PET-MAD, by classical dynamics gives SrHg2F6 (P-3m1) (element: F, temperature: 800, vacancies: 0) a log10 D*(F) at 800 K (value or upper limit, perfect crystal, universal-potential MD) of -5.11 cm²/s, a log ionic conductivity log₁₀ σ_F at 800 K, or its upper bound, from universal-potential MD simulations of the ideal crystal of 0.19 S/cm and an activation energy of fluorine self-diffusion in the pristine crystal from universal-potential molecular dynamics of 0.38 eV.
PET-MAD, by classical dynamics gives SrPaF7 (P21/m) (element: F, temperature: 800, vacancies: 0) a log10 D*(F) at 800 K (value or upper limit, perfect crystal, universal-potential MD) of -5.25 cm²/s, a log ionic conductivity log₁₀ σ_F at 800 K, or its upper bound, from universal-potential MD simulations of the ideal crystal of -0.31 S/cm and an activation energy of fluorine self-diffusion in the pristine crystal from universal-potential molecular dynamics of 0.18 eV.